Simulation summary

1. orthorhombic ZnFeRhO4 in #74, calculated at 600 K: r²SCAN+U cubic force at classical thermal amplitudes (% of harmonic) 23, percentage contribution of four-phonon processes to the scattering of heat-carrying phonons 9, percent of lattice heat conduction due to interband phonon tunneling 5
2. cubic MgCr4Se8 in #216, calculated at 300 K: DFT-r2SCAN cubic force at classical thermal amplitudes (% of harmonic) 20, percentage contribution of four-phonon processes to the scattering of heat-carrying phonons 9, percent of lattice heat conduction due to interband phonon tunneling 4
3. Gd4Ga2O9 in P21/c, at 600 K: DFT-r2SCAN cubic force at classical thermal amplitudes (% of harmonic) 22, percentage contribution of four-phonon processes to the scattering of heat-carrying phonons 15, percent of lattice heat conduction due to interband phonon tunneling 42
4. monoclinic SrBiO2F in #11, calculated at 300 K: DFT-r2SCAN cubic force at classical thermal amplitudes (% of harmonic) 18, percentage contribution of four-phonon processes to the scattering of heat-carrying phonons 9, percent of lattice heat conduction due to interband phonon tunneling 8
5. La3Bi5O12 in I-43m, at 300 K: DFT-r2SCAN cubic force at classical thermal amplitudes (% of harmonic) 16, percentage contribution of four-phonon processes to the scattering of heat-carrying phonons 6, percent of lattice heat conduction due to interband phonon tunneling 21
6. triclinic Sr3Ga3N5 in #2, calculated at 300 K: DFT-r2SCAN cubic force at classical thermal amplitudes (% of harmonic) 17, percentage contribution of four-phonon processes to the scattering of heat-carrying phonons 8, percent of lattice heat conduction due to interband phonon tunneling 9
7. monoclinic K2CaZrSe4 in #10, calculated at 600 K: r²SCAN+rVV10 cubic force at classical thermal amplitudes (% of harmonic) 29, percentage contribution of four-phonon processes to the scattering of heat-carrying phonons 17, percent of lattice heat conduction due to interband phonon tunneling 21
8. δ-AlO(OH) in #31, calculated at 600 K: DFT-r2SCAN cubic force at classical thermal amplitudes (% of harmonic) 18, percentage contribution of four-phonon processes to the scattering of heat-carrying phonons 11, percent of lattice heat conduction due to interband phonon tunneling 5